| compound | symmetry | functional | result |
|---|---|---|---|
| Pr3Ga3Ge2O10S3 | P-62c | SCAN | conventional cell volume (Z = 2) 651.8 Å³ |
| ZnHgCd₄Se₆ | P3m1 | MACE-MPA-0 (machine-learned potential) | conventional cell volume 351.1 Å³; number of formula units Z 1 |
| AlPdCaGe | R3m | r2SCAN | cell volume (hexagonal axes, Z = 3) 250.6 Å³; volume per atom 20.88 Å³ |
| AlRuTi₂ | Immm | WC | unit cell volume (Z = 2) 119.8 Å³ |